Simulation summary

According to Stillinger-Weber (force field), HgCd₄S₂Te₃ (R3m, #160) has a conventional cell volume (hexagonal axes) of 900.4 Å³ and a number of formula units Z of 3.
According to r2SCAN meta-GGA, Nb₂Mo₃ intermetallic (I4/mmm, #139) has a conventional cell volume (Z = 2) of 165.0 Å³.
According to r2SCAN meta-GGA, Si₆B₂As₄O₂₁ (P3, #143) has a conventional cell volume (33 atoms) of 476.2 Å³ and a volume per atom of 14.43 Å³.
At the WC level, indium tin sulfide (In₂SnS) (I4̄2d, #122) shows a conventional cell volume (16 atoms) of 498.3 Å³.
According to r2SCAN meta-GGA, Au₅In₂Ga₂ intermetallic (C2/m, #12) has a conventional cell volume of 384.8 Å³ and a number of atoms in the cell of 18.
At the r2SCAN+rVV10 level, Pb₄ZnSe₂Te₃ (I4mm, #107) shows a conventional cell volume (Z = 2) of 604.5 Å³.
According to r2SCAN meta-GGA, osmium rhodium arsenide (OsRh₁₅As₈) (P4̄2m, #111) has a conventional cell volume (Z = 1) of 369.6 Å³.
At the DFT (PBE) level, strontium disilicide (P4₁32, #213) shows a conventional cell volume (12 atoms) of 280.7 Å³ and a volume per atom of 23.39 Å³.
According to DFT (PBE), TiMoCN (R3m, #160) has a conventional cell volume (hexagonal axes, 12 atoms) of 121.1 Å³ and a volume per atom of 10.09 Å³.
According to PBE+D3, B1 lithium chloride has a conventional cell volume of 131.3 Å³ and a number of formula units Z of 4.
At the DFT-LDA level, ZnAl₂GeO₆ (P6̄m2, #187) shows a conventional cell volume (10 atoms) of 100.2 Å³.
According to r2SCAN+rVV10, AgBiOI₂ (P4/nmm, #129) has a conventional cell volume of 261.0 Å³, a number of formula units Z of 2 and a volume per atom of 26.10 Å³.